Within r2SCAN, Bi<sub>Ca</sub> in SrCa<sub>2</sub>As<sub>2</sub> (P-3m1) (on 1 of 12 sublattice sites) (remark: doubtful: a label or description may not fit the structure that was computed) is found to have a mean distance from the doped site to its 4 nearest neighbours of 3.052 Å.